r2SCAN+rVV10 with HSE06 band edges predicts that a film of triclinic calcium pyrovanadate (001) on tetragonal germanium dioxide (101) has a valence offset (film less substrate) of -0.179 eV and a conduction offset (film less substrate) of 0.581 eV. r2SCAN+rVV10 with HSE06 band edges predicts that a film of tetragonal tin dioxide (100) on rhombohedral copper indium oxide (01-12), fit 2 has a valence offset (film less substrate) of -2.42 eV and a conduction offset (film less substrate) of -1.25 eV.